We ran r²SCAN on SnBeAsP (I2$_1$2$_1$2$_1$) and found that its u$_{rms}$(As) along a at 298 K is 0.083 Å, its As rms displacement from equilibrium along b, ⟨u_b²⟩^(1/2), at 298 K is 0.082 Å, its root mean square atomic displacement (As, ∥ c, 298 K) is 0.082 Å, its u$_{rms}$(P) along a at 298 K is 0.082 Å, its P rms displacement from equilibrium along b, ⟨u_b²⟩^(1/2), at 298 K is 0.083 Å and its root mean square atomic displacement (P, ∥ c, 298 K) is 0.083 Å. When InPbBr$_3$ (P2$_1$/m) is calculated with r2SCAN+rVV10, the u$_{rms}$(Br) along a at 298 K is 0.193 Å, the Br rms displacement from equilibrium along b, ⟨u_b²⟩^(1/2), at 298 K is 0.171 Å and the root mean square atomic displacement (Br, ∥ c, 298 K) is 0.196 Å. We ran r2SCAN+rVV10 on AgIn2AsS2 (I-4m2) and found that its root mean square atomic displacement (Ag, ∥ c, 298 K) is 0.193 Å, its rms vibrational amplitude of silver in a direction perpendicular to c at 298 K is 0.197 Å, its root mean square atomic displacement (In, ∥ c, 298 K) is 0.125 Å, its rms vibrational amplitude of indium in a direction perpendicular to c at 298 K is 0.116 Å, its root mean square atomic displacement (As, ∥ c, 298 K) is 0.115 Å and its rms vibrational amplitude of arsenic in a direction perpendicular to c at 298 K is 0.109 Å. We ran r²SCAN on RhPO$_4$ (Imma) and found that its u$_{rms}$(O) along a at 298 K is 0.084 Å, its O rms displacement from equilibrium along b, ⟨u_b²⟩^(1/2), at 298 K is 0.074 Å and its root mean square atomic displacement (O, ∥ c, 298 K) is 0.077 Å. We ran r2SCAN+U on RuCoBi$_2$O$_8$ (Cmmm) and found that its u$_{rms}$(Bi) along a at 298 K is 0.072 Å, its Bi rms displacement from equilibrium along b, ⟨u_b²⟩^(1/2), at 298 K is 0.063 Å, its root mean square atomic displacement (Bi, ∥ c, 298 K) is 0.052 Å, its u$_{rms}$(Co) along a at 298 K is 0.062 Å, its Co rms displacement from equilibrium along b, ⟨u_b²⟩^(1/2), at 298 K is 0.087 Å and its root mean square atomic displacement (Co, ∥ c, 298 K) is 0.065 Å. We ran r²SCAN on CaMgGe2O6 (C2/c) and found that its u$_{rms}$(Ca) along a at 298 K is 0.102 Å, its Ca rms displacement from equilibrium along b, ⟨u_b²⟩^(1/2), at 298 K is 0.073 Å, its root mean square atomic displacement (Ca, ∥ c, 298 K) is 0.079 Å, its u$_{rms}$(Mg) along a at 298 K is 0.106 Å, its Mg rms displacement from equilibrium along b, ⟨u_b²⟩^(1/2), at 298 K is 0.094 Å and its root mean square atomic displacement (Mg, ∥ c, 298 K) is 0.080 Å. When NiAgF$_6$ (P2$_1$/c) is calculated with r2SCAN+U, the u$_{rms}$(F) along a at 298 K is 0.110 Å, the F rms displacement from equilibrium along b, ⟨u_b²⟩^(1/2), at 298 K is 0.112 Å and the root mean square atomic displacement (F, ∥ c, 298 K) is 0.112 Å. When EuCl$_3$ (P2$_1$/m) is calculated with r2SCAN+rVV10, the u$_{rms}$(Eu) along a at 298 K is 0.113 Å, the Eu rms displacement from equilibrium along b, ⟨u_b²⟩^(1/2), at 298 K is 0.095 Å, the root mean square atomic displacement (Eu, ∥ c, 298 K) is 0.109 Å, the u$_{rms}$(Cl) along a at 298 K is 0.117 Å, the Cl rms displacement from equilibrium along b, ⟨u_b²⟩^(1/2), at 298 K is 0.116 Å and the root mean square atomic displacement (Cl, ∥ c, 298 K) is 0.116 Å. We ran r2SCAN+U on Fe$_2$VP$_3$O$_{12}$ (C2/c) and found that its u$_{rms}$(P) along a at 298 K is 0.079 Å, its P rms displacement from equilibrium along b, ⟨u_b²⟩^(1/2), at 298 K is 0.064 Å, its root mean square atomic displacement (P, ∥ c, 298 K) is 0.076 Å, its u$_{rms}$(O) along a at 298 K is 0.105 Å, its O rms displacement from equilibrium along b, ⟨u_b²⟩^(1/2), at 298 K is 0.100 Å and its root mean square atomic displacement (O, ∥ c, 298 K) is 0.104 Å. We ran r2SCAN+U on SrZnMnP$_2$O$_8$ (P$\bar{1}$) and found that its u$_{rms}$(Mn) along a at 298 K is 0.084 Å, its Mn rms displacement from equilibrium along b, ⟨u_b²⟩^(1/2), at 298 K is 0.100 Å, its root mean square atomic displacement (Mn, ∥ c, 298 K) is 0.089 Å, its u$_{rms}$(P) along a at 298 K is 0.070 Å, its P rms displacement from equilibrium along b, ⟨u_b²⟩^(1/2), at 298 K is 0.080 Å and its root mean square atomic displacement (P, ∥ c, 298 K) is 0.076 Å. We ran r2SCAN+rVV10 on AcBr$_3$ (P6$_3$/m) and found that its root mean square atomic displacement (Ac, ∥ c, 298 K) is 0.095 Å, its rms vibrational amplitude of actinium in a direction perpendicular to c at 298 K is 0.109 Å, its root mean square atomic displacement (Br, ∥ c, 298 K) is 0.115 Å and its rms vibrational amplitude of bromine in a direction perpendicular to c at 298 K is 0.120 Å. We ran r²SCAN on TcLi$_5$O$_6$ (C2/m) and found that its u$_{rms}$(Li) along a at 298 K is 0.120 Å, its Li rms displacement from equilibrium along b, ⟨u_b²⟩^(1/2), at 298 K is 0.111 Å, its root mean square atomic displacement (Li, ∥ c, 298 K) is 0.120 Å, its u$_{rms}$(Tc) along a at 298 K is 0.060 Å, its Tc rms displacement from equilibrium along b, ⟨u_b²⟩^(1/2), at 298 K is 0.060 Å and its root mean square atomic displacement (Tc, ∥ c, 298 K) is 0.062 Å. We ran r²SCAN on ZrCs$_2$O$_3$ (Cmcm) and found that its u$_{rms}$(Cs) along a at 298 K is 0.136 Å, its Cs rms displacement from equilibrium along b, ⟨u_b²⟩^(1/2), at 298 K is 0.133 Å, its root mean square atomic displacement (Cs, ∥ c, 298 K) is 0.151 Å, its u$_{rms}$(Zr) along a at 298 K is 0.104 Å, its Zr rms displacement from equilibrium along b, ⟨u_b²⟩^(1/2), at 298 K is 0.092 Å and its root mean square atomic displacement (Zr, ∥ c, 298 K) is 0.077 Å. We ran r²SCAN on Sr2B2O5 (P21/c) and found that its u$_{rms}$(Sr) along a at 298 K is 0.085 Å, its Sr rms displacement from equilibrium along b, ⟨u_b²⟩^(1/2), at 298 K is 0.087 Å, its root mean square atomic displacement (Sr, ∥ c, 298 K) is 0.091 Å, its u$_{rms}$(B) along a at 298 K is 0.091 Å, its B rms displacement from equilibrium along b, ⟨u_b²⟩^(1/2), at 298 K is 0.081 Å and its root mean square atomic displacement (B, ∥ c, 298 K) is 0.087 Å. When Eu2H3Cl (P-3m1) is calculated with r²SCAN, the root mean square atomic displacement (Eu, ∥ c, 298 K) is 0.097 Å, the rms vibrational amplitude of europium in a direction perpendicular to c at 298 K is 0.099 Å, the root mean square atomic displacement (H, ∥ c, 298 K) is 0.175 Å, the rms vibrational amplitude of hydrogen in a direction perpendicular to c at 298 K is 0.163 Å, the root mean square atomic displacement (Cl, ∥ c, 298 K) is 0.100 Å and the rms vibrational amplitude of chlorine in a direction perpendicular to c at 298 K is 0.121 Å. When the rubidium dysprosium copper selenide RbDy2CuSe4 (Cmcm) is calculated with r2SCAN+rVV10, the u$_{rms}$(Cu) along a at 298 K is 0.123 Å, the Cu rms displacement from equilibrium along b, ⟨u_b²⟩^(1/2), at 298 K is 0.119 Å, the root mean square atomic displacement (Cu, ∥ c, 298 K) is 0.113 Å, the u$_{rms}$(Se) along a at 298 K is 0.089 Å, the Se rms displacement from equilibrium along b, ⟨u_b²⟩^(1/2), at 298 K is 0.098 Å and the root mean square atomic displacement (Se, ∥ c, 298 K) is 0.101 Å.